Simulation summary

PtNi2Cu3 in Cm by MACE-MPA-0 (machine-learned potential) -> Hill-averaged shear modulus G_H 65.39 GPa, Hill-averaged Young's modulus 173.3 GPa, Poisson's ratio (Voigt–Reuss–Hill average) 0.325, longitudinal wave speed c_L in a polycrystal 4.733 km/s, polycrystalline shear wave velocity 2.408 km/s, Debye temperature from elastic wave velocities 347.6 K
Mg5Si2O8F2 in P21/c by r²SCAN -> hull distance 0.0 meV/atom, E_coh 5.72 eV atom⁻¹, mass density 3.21 g/cc; vs experiment: density 3.136 g/cm³ (chondrodite, 298 K, X-ray diffraction)
MnRhPt6 in P4/mmm by r²SCAN -> elastic tensor component C11 367 GPa, elastic tensor component C12 168 GPa, elastic tensor component C13 199 GPa, elastic tensor component C33 326 GPa, elastic tensor component C44 100 GPa, elastic tensor component C66 63.7 GPa
PbVO2(SeO3)F in Pbca by revPBE -> calculated minimum vertical gap between the valence and conduction bands 2.94 eV
GaZrF5 in C2/c by r²SCAN -> shortest Zr–F distance 1.97 Å, shortest Ga–F distance 2.25 Å
ZnNi2O4 in I41/amd by r²SCAN+U -> hull distance 0.0 meV/atom, mass density 5.93 g/cc
Mg2Pd3Zn2 in Cmmm by r²SCAN -> electric field gradient (EFG) V_zz at magnesium nuclei -0.52 ×10²¹ V/m², η_Q(Mg) 0.15, Mg NQCC (absolute value) 2.50 MHz, highest pure quadrupole resonance frequency of magnesium 0.747 MHz, electric field gradient (EFG) V_zz at zinc nuclei 2.90 ×10²¹ V/m², η_Q(Zn) 0.47
RhIr2Al8 in Immm by r²SCAN -> reflection dip wavelength λ_dip 510 nm, reflectance at the dip minimum 41 %